Crystal & Symmetry & Theory & Result \\
\hline
Sc2InN3 & P-3m1 & LDA & conventional cell volume 67.58 Å³; number of formula units Z 1 \\
BiNbO$_{5}$Pt & Pm, monoclinic & r²SCAN+rVV10 & unit cell volume (Z = 1) 117.0 Å³ \\
Ba3Lu2S6 & I4/mmm & vdW-DF2 & cell volume V (22 atoms) 684.7 Å³ \\
ScZr4N & C2/c & r2SCAN & conventional cell volume 482.6 Å³; number of formula units Z 4; volume per atom 20.11 Å³ \\